PET-OMAD-S (machine-learned potential) gives B4N3P (space group P-43m) a unit-cell volume of 58.51 Å³, a number of formula units Z of 1 and a volume per atom of 7.313 Å³.
r2SCAN+rVV10 predicts that Tl2USnSe4 (space group P2/m) has a unit cell volume of 236.6 Å³ and a number of formula units Z of 1.
SevenNet-l3i5 (machine-learned potential) gives intermetallic LaNiFeAl2 (space group P4/nmm) a unit-cell volume of 174.0 Å³ and a number of atoms in the cell of 10.
r²SCAN predicts that Sc10Zr5Ru10Ag9Si (space group I4) has a conventional cell volume (Z = 2) of 1231 Å³.